When a Li dopant on a Sr site in tetragonal SrWO₄ is calculated with r2SCAN with HSE06 band edges, the ZPL energy for electron capture by the 0 charge state is 4.92 eV, the reorganization energy for electron capture by the q = 0 defect is 0.95 eV, the mean phonon energy of the q → q − 1 electron-capture transition with q = 0 is 70 meV, the Huang–Rhys factor (lower bound) for electron capture in the 0 charge state is 13.5, the classical barrier height Eb for radiationless electron capture at defect charge 0 is 4.17 eV and the emission peak energy for radiative electron capture in charge state 0 is 3.98 eV.

We ran TM on TiMoSi2 (space group Pmn21) and found that its volume is 14.3 Å^3/atom.

When In (space group Cmcm) is calculated with DFT (r2SCAN), the electronic DOS at the Fermi energy is 0.44 per eV per atom.

We ran TM on a Nb dopant on a Hf site in Ba₂LaHfO₆ (space group C2/m) (1/4 substitution) and found that its DOS near EF (about ±0.4 eV) is 0.843 states/eV per atom.